Computed values

| crystal | symmetry | functional | result |
|---|---|---|---|
| Ag4LaZn | F-43m, cubic | r2SCAN | energy above the convex hull 81 meV/atom; cohesive energy per atom 2.96 eV per atom; density of states at the Fermi energy 0.51 per eV per atom; γ_band 7.20 mJ/(mol K²); theoretical density 8.61 g/cm^3 |
| Ba2Ga3Mg4Zn | P-4m2, tetragonal | r2SCAN | energy above the convex hull 74 meV/atom; cohesive energy per atom 2.35 eV per atom; density of states at the Fermi energy 0.68 per eV per atom; γ_band 15.9 mJ/(mol K²); theoretical density 4.10 g/cm^3 |
| Ca2CuGe3 | Fmmm | r2SCAN | energy above the convex hull 0.0 meV/atom; cohesive energy per atom 3.88 eV per atom; density of states at the Fermi energy 0.15 per eV per atom; γ_band 2.10 mJ/(mol K²); theoretical density 4.67 g/cm^3 |
| Co3Ir3V2 | Pmmm, orthorhombic | r2SCAN | energy above the convex hull 81 meV/atom; cohesive energy per atom 5.90 eV per atom; density of states at the Fermi energy 0.47 per eV per atom; γ_band 8.80 mJ/(mol K²); theoretical density 14.19 g/cm^3; E_form (SOC) -0.288 eV per atom |
| CoO8Tc2Tl | C2/m, monoclinic | r2SCAN+U | energy above the convex hull 56 meV/atom; density of states at the Fermi energy 0.24 per eV per atom; γ_band 7.0 mJ/(mol K²); theoretical density 4.80 g/cm^3; E_form (SOC) -1.482 eV per atom |
| CaLaPd2Zn2 | P-3m1, trigonal | r2SCAN | energy above the convex hull 38 meV/atom; cohesive energy per atom 3.50 eV per atom; density of states at the Fermi energy 0.74 per eV per atom; γ_band 10.50 mJ/(mol K²); theoretical density 6.62 g/cm^3 |
| CdHPd3 | Pm-3m, cubic | r2SCAN | energy above the convex hull 0.0 meV/atom; cohesive energy per atom 3.45 eV per atom; density of states at the Fermi energy 0.55 per eV per atom; γ_band 6.50 mJ/(mol K²); theoretical density 10.92 g/cm^3 |
| Ru5Sc6Si | Cmmm, orthorhombic | r2SCAN | energy above the convex hull 32 meV/atom; cohesive energy per atom 5.66 eV per atom; density of states at the Fermi energy 0.49 per eV per atom; γ_band 13.7 mJ/(mol K²); theoretical density 6.75 g/cm^3 |